| compound | symmetry | theory | result |
|---|---|---|---|
| Ba3Pt2Sn4 | C2/m | DFT (r2SCAN) | Bader volume averaged over Ba sites 29.2 Å3; Bader volume averaged over Pt sites 31.1 Å3; Bader volume averaged over Sn sites 32.1 Å3 |
| C3H10Cu2N14 | P-1 | r²SCAN+rVV10 | Bader volume averaged over Cu sites 11.0 Å3; Bader volume averaged over C sites 8.1 Å3; Bader volume averaged over N sites 13.4 Å3; Bader volume averaged over H sites 5.2 Å3 |
| Ba2AgAu3 | Fmmm | DFT (r2SCAN) | Bader volume averaged over Ba sites 26.9 Å3; Bader volume averaged over Ag sites 26.3 Å3; Bader volume averaged over Au sites 30.6 Å3 |
| Na3AlAs2 | Ibam | DFT (r2SCAN) | Bader volume averaged over Na sites 11.0 Å3; Bader volume averaged over Al sites 7.8 Å3; Bader volume averaged over As sites 51.8 Å3 |
| TiAu4Al | Cmmm | DFT (r2SCAN) | Bader volume averaged over Ti sites 9.7 Å3; Bader volume averaged over Au sites 20.7 Å3; Bader volume averaged over Al sites 7.0 Å3 |
| Ba2Rh4BiSb3 | P-4m2 | DFT (r2SCAN) | Bader volume averaged over Ba sites 25.1 Å3; Bader volume averaged over Rh sites 22.1 Å3; Bader volume averaged over Bi sites 24.5 Å3; Bader volume averaged over Sb sites 24.5 Å3 |
| AgZn2Al2 | R-3m | DFT (r2SCAN) | Bader volume averaged over Ag sites 17.1 Å3; Bader volume averaged over Zn sites 15.5 Å3; Bader volume averaged over Al sites 14.9 Å3 |
| Pt3Au3Te8 | R-3m | r²SCAN+rVV10 | Bader volume averaged over Pt sites 21.0 Å3; Bader volume averaged over Au sites 27.2 Å3; Bader volume averaged over Te sites 28.7 Å3 |
| Os2OF8 | C2/m | r²SCAN+rVV10 | Bader volume averaged over Os sites 11.0 Å3; Bader volume averaged over O sites 14.4 Å3; Bader volume averaged over F sites 14.8 Å3 |
| Tl2GaPuBr6 | P2_1/c | r²SCAN+U | Bader volume averaged over Tl sites 33.1 Å3; Bader volume averaged over Ga sites 24.3 Å3; Bader volume averaged over Pu sites 21.4 Å3; Bader volume averaged over Br sites 40.1 Å3 |
| CaAu2Sb | Pmmm | DFT (r2SCAN) | Bader volume averaged over Ca sites 13.5 Å3; Bader volume averaged over Au sites 26.1 Å3; Bader volume averaged over Sb sites 27.5 Å3 |
| MgZr4Co2In4 | P2/m | DFT (r2SCAN) | Bader volume averaged over Mg sites 9.1 Å3; Bader volume averaged over Zr sites 16.8 Å3; Bader volume averaged over Co sites 17.2 Å3; Bader volume averaged over In sites 28.3 Å3 |
| CdZnS2 | I-42d | DFT (r2SCAN) | Bader volume averaged over Cd sites 20.2 Å3; Bader volume averaged over Zn sites 13.4 Å3; Bader volume averaged over S sites 27.8 Å3 |
| C4H10Cl4S2Te | P2_1 | r²SCAN+rVV10 | Bader volume averaged over C sites 9.8 Å3; Bader volume averaged over H sites 6.0 Å3; Bader volume averaged over Te sites 18.5 Å3; Bader volume averaged over S sites 22.3 Å3; Bader volume averaged over Cl sites 33.1 Å3 |
| Sc4In3Ga | P4/mmm | DFT (r2SCAN) | Bader volume averaged over Sc sites 13.5 Å3; Bader volume averaged over In sites 30.2 Å3; Bader volume averaged over Ga sites 26.4 Å3 |
| Fr4PtO4 | I4/m | r²SCAN+rVV10 | Bader volume averaged over Fr sites 36.3 Å3; Bader volume averaged over Pt sites 21.7 Å3; Bader volume averaged over O sites 15.2 Å3 |